First-principles data

orthorhombic PaVO5 (space group Pbcm, #57) by r2SCAN meta-GGA -> ΔE for O2 release 3.88 eV per molecule, first-stage gravimetric O2 release capacity 1.5 %